First-principles data

Within r2SCAN, Be2Ge2As3P (11-1) (C2, monoclinic) (GeAs-terminated, with BeAs beneath, from the bulk band edges) is found to have a VBM depth below vacuum of 5.28 eV.
Within r2SCAN, AgPtAsS2 (001) (Cmc21, orthorhombic) (As-terminated, with AgPt beneath, from the bulk band edges) is found to have a VBM depth below vacuum of 4.99 eV.
Within r2SCAN, SrGaH5 (100) (Pnma, orthorhombic) (terminated by 3 H, with Ga, 2 H, Sr, Sr, 2 H, Ga, H, 2 H and 3 H beneath, from the bulk band edges) is found to have a VBM depth below vacuum of 6.10 eV.
Within HSE06, tetragonal strontium magnesium tungstate (101) (terminated by a half layer of Mg, with O beneath, from the bulk band edges) is found to have a VBM depth below vacuum of 5.29 eV.
Within HSE06, BeSiAsP (010) (Cc, monoclinic) (SiAs-terminated, with BeP beneath, from the bulk band edges) is found to have a VBM depth below vacuum of 5.74 eV.
Within r2SCAN, ullmannite-type BiIrSe (110) (terminated by a half layer of Se, with Ir beneath, from the bulk band edges) is found to have a VBM depth below vacuum of 5.03 eV.
Within HSE06, CaZn7O8 (10-10) (P3m1, trigonal) (CaZnO2-terminated, with Zn2O2 beneath, from the bulk band edges) is found to have a VBM depth below vacuum of 5.02 eV.
Within HSE06, GeAs4Se7 (0001) (P-3m1, trigonal) (Se-terminated, with As, Se and As beneath, from the bulk band edges) is found to have a VBM depth below vacuum of 5.32 eV.
Within r2SCAN, triclinic CaSi2O5 (211) is found to have a VBM depth below vacuum of 6.77 eV.
The (20-1) surface of Sc2Si9B36C (Cm) (ending in half a plane of Sc over Si3B3C, from the bulk band edges) was studied in HSE06, where its VBM depth below vacuum equals 5.52 eV.
Ga3AlN4 (110) (P-43m, cubic) (GaAlN2-terminated, with Ga2N2 beneath, from the bulk band edges) was studied in r2SCAN, where its VBM depth below vacuum equals 6.11 eV.
ZnBeSe2 (30-1) (Cm, monoclinic) (Se-terminated, with Zn2Be2Se3 beneath, from the bulk band edges) was studied in r2SCAN, where its VBM depth below vacuum equals 5.93 eV.